Ar3Hg in P63/mmc by r2SCAN+rVV10 → unit cell volume 390.0 Å³, number of formula units Z 2
HfFeGe2 in P4/nmm by r2SCAN → unit cell volume (Z = 2) 130.2 Å³
Be4CdTe5 in I-4m2 by PET-OMat-S (machine-learned potential) → unit cell volume (20 atoms) 502.4 Å³
Si7C in Cm by GFN1-xTB (tight binding) → unit cell volume 304.2 Å³, number of atoms in the cell 16, volume per atom 19.01 Å³